{"compound": "KCuP2S5", "space_group": "P2_1/c, monoclinic", "method": "r2SCAN", "average Bader volume of K [Å^3]": 22.2, "average Bader volume of Cu [Å^3]": 14.1, "average Bader volume of P [Å^3]": 11.2, "average Bader volume of S [Å^3]": 30.0}
{"compound": "BaNdSn2S6", "space_group": "Pmc2_1, orthorhombic", "method": "r2SCAN", "average Bader volume of Ba [Å^3]": 25.6, "average Bader volume of Nd [Å^3]": 18.7, "average Bader volume of Sn [Å^3]": 17.7, "average Bader volume of S [Å^3]": 27.4}
{"compound": "TlCu3Br8", "space_group": "Pm, monoclinic", "method": "r²SCAN+U+rVV10", "average Bader volume of Tl [Å^3]": 19.5, "average Bader volume of Cu [Å^3]": 13.9, "average Bader volume of Br [Å^3]": 32.7}
{"compound": "Cr2Ni9Ge", "space_group": "P4/mmm, tetragonal", "method": "r2SCAN", "average Bader volume of Cr [Å^3]": 9.7, "average Bader volume of Ni [Å^3]": 11.1, "average Bader volume of Ge [Å^3]": 12.3}
{"compound": "ScWTcOs", "space_group": "F-43m, cubic", "method": "r2SCAN", "average Bader volume of Sc [Å^3]": 8.9, "average Bader volume of W [Å^3]": 15.4, "average Bader volume of Tc [Å^3]": 17.2, "average Bader volume of Os [Å^3]": 20.7}
{"compound": "AuAlS2", "space_group": "P2/c, monoclinic", "method": "r2SCAN", "average Bader volume of Au [Å^3]": 23.8, "average Bader volume of Al [Å^3]": 4.6, "average Bader volume of S [Å^3]": 23.4}
{"compound": "C10H10Cl2N2", "space_group": "C2/c, monoclinic", "method": "r²SCAN+rVV10", "average Bader volume of C [Å^3]": 10.2, "average Bader volume of H [Å^3]": 4.7, "average Bader volume of N [Å^3]": 12.7, "average Bader volume of Cl [Å^3]": 32.8}
{"compound": "K4TlF5", "space_group": "Immm, orthorhombic", "method": "r2SCAN", "average Bader volume of K [Å^3]": 19.5, "average Bader volume of Tl [Å^3]": 28.7, "average Bader volume of F [Å^3]": 17.5}
{"compound": "CaMgTi2O6", "space_group": "R3", "method": "r2SCAN", "average Bader volume of Ca [Å^3]": 11.3, "average Bader volume of Mg [Å^3]": 4.8, "average Bader volume of Ti [Å^3]": 7.0, "average Bader volume of O [Å^3]": 13.4}
{"compound": "FeRhPd6", "space_group": "P4/mmm", "method": "r2SCAN", "average Bader volume of Fe [Å^3]": 10.7, "average Bader volume of Rh [Å^3]": 15.0, "average Bader volume of Pd [Å^3]": 15.2}
{"compound": "Fr4FeSbCl12", "space_group": "P4/mmm, tetragonal", "method": "r²SCAN+U+rVV10", "average Bader volume of Fr [Å^3]": 39.5, "average Bader volume of Fe [Å^3]": 9.3, "average Bader volume of Sb [Å^3]": 12.2, "average Bader volume of Cl [Å^3]": 31.2}
{"compound": "CaIrAl6", "space_group": "P4/mmm, tetragonal", "method": "r2SCAN", "average Bader volume of Ca [Å^3]": 14.9, "average Bader volume of Ir [Å^3]": 39.8}
{"compound": "Zn4V2O9", "space_group": "P2_1, monoclinic", "method": "r2SCAN", "average Bader volume of Zn [Å^3]": 10.0, "average Bader volume of V [Å^3]": 7.2, "average Bader volume of O [Å^3]": 14.0}
{"compound": "TiF4", "space_group": "C2/c, monoclinic", "method": "r²SCAN+rVV10", "average Bader volume of Ti [Å^3]": 6.8, "average Bader volume of F [Å^3]": 14.4}
{"compound": "TaSeAt", "space_group": "F-43m", "method": "r²SCAN+rVV10", "average Bader volume of Ta [Å^3]": 15.5, "average Bader volume of Se [Å^3]": 28.7, "average Bader volume of At [Å^3]": 37.8}
{"compound": "Fr2RbScI6", "space_group": "Fm-3m", "method": "r²SCAN+rVV10", "average Bader volume of Fr [Å^3]": 51.9, "average Bader volume of Rb [Å^3]": 26.2, "average Bader volume of Sc [Å^3]": 11.2, "average Bader volume of I [Å^3]": 56.5}
{"compound": "Mg2AuZn", "space_group": "P2_1/m, monoclinic", "method": "r2SCAN", "average Bader volume of Mg [Å^3]": 6.7, "average Bader volume of Au [Å^3]": 34.7, "average Bader volume of Zn [Å^3]": 23.9}
{"compound": "Ba2AcNbO6", "space_group": "R-3, rhombohedral", "method": "r2SCAN", "average Bader volume of Ba [Å^3]": 24.1, "average Bader volume of Ac [Å^3]": 20.8, "average Bader volume of Nb [Å^3]": 8.9, "average Bader volume of O [Å^3]": 15.0}
{"compound": "Pd3PtAu6", "space_group": "P21/m", "method": "r2SCAN", "average Bader volume of Pd [Å^3]": 15.1, "average Bader volume of Pt [Å^3]": 16.9, "average Bader volume of Au [Å^3]": 17.0}
{"compound": "Ta5Ge3B", "space_group": "P6_3/mcm, hexagonal", "method": "r2SCAN", "average Bader volume of Ta [Å^3]": 14.3, "average Bader volume of Ge [Å^3]": 17.8, "average Bader volume of B [Å^3]": 11.3}
{"compound": "CsHgPaBr6", "space_group": "P-31c, trigonal", "method": "r²SCAN+rVV10", "average Bader volume of Cs [Å^3]": 42.5, "average Bader volume of Hg [Å^3]": 45.3, "average Bader volume of Pa [Å^3]": 18.9, "average Bader volume of Br [Å^3]": 39.1}
{"compound": "TiNbCu", "space_group": "P4/nmm", "method": "r2SCAN", "average Bader volume of Ti [Å^3]": 11.5, "average Bader volume of Nb [Å^3]": 19.1, "average Bader volume of Cu [Å^3]": 15.7}
{"compound": "Sc3Au2In3", "space_group": "P-62m, hexagonal", "method": "r2SCAN", "average Bader volume of Sc [Å^3]": 11.7, "average Bader volume of Au [Å^3]": 27.4, "average Bader volume of In [Å^3]": 26.3}
{"compound": "Ag2TaBr8", "space_group": "P2/m, monoclinic", "method": "r²SCAN+rVV10", "average Bader volume of Ag [Å^3]": 19.1, "average Bader volume of Ta [Å^3]": 12.2, "average Bader volume of Br [Å^3]": 33.4}